Calculated properties

Crystal & Space group & Theory & Isochoric heat capacity (50 K) [J/(mol K)] & Isochoric heat capacity (100 K) [J/(mol K)] & Isochoric heat capacity (200 K) [J/(mol K)] & Isochoric heat capacity (298 K) [J/(mol K)] & Isochoric heat capacity (600 K) [J/(mol K)] & Isochoric heat capacity (1000 K) [J/(mol K)] \\
\hline
Dy$_{3}$GaO$_{6}$ & No. 36 & r2SCAN meta-GGA & 35 & 87 & 160 & 198 & 234 & 244 \\